First-principles data

* Cr1 F6 Fe1 in R3̄: r²SCAN+U vibrational free energy at 50 K 59 meV atom⁻¹, vibrational free energy at 100 K 57 meV atom⁻¹, vibrational free energy at 200 K 48 meV atom⁻¹, vibrational free energy at 298 K 30 meV atom⁻¹, vibrational free energy at 600 K -61 meV atom⁻¹, vibrational free energy at 1000 K -239 meV atom⁻¹
* Ag3 S3 Se1 V1 in R3m: r²SCAN+rVV10 vibrational free energy at 50 K 33 meV atom⁻¹, vibrational free energy at 100 K 27 meV atom⁻¹, vibrational free energy at 200 K 4 meV atom⁻¹, vibrational free energy at 298 K -29 meV atom⁻¹, vibrational free energy at 600 K -172 meV atom⁻¹, vibrational free energy at 1000 K -421 meV atom⁻¹
* monoclinic Nb₆C₅: r2SCAN vibrational free energy at 50 K 71 meV atom⁻¹, vibrational free energy at 100 K 70 meV atom⁻¹, vibrational free energy at 200 K 63 meV atom⁻¹, vibrational free energy at 298 K 48 meV atom⁻¹, vibrational free energy at 600 K -31 meV atom⁻¹, vibrational free energy at 1000 K -191 meV atom⁻¹
* La3CoGaS7 in P63: r2SCAN vibrational free energy at 50 K 34 meV atom⁻¹, vibrational free energy at 100 K 30 meV atom⁻¹, vibrational free energy at 200 K 12 meV atom⁻¹, vibrational free energy at 298 K -16 meV atom⁻¹, vibrational free energy at 600 K -146 meV atom⁻¹, vibrational free energy at 1000 K -377 meV atom⁻¹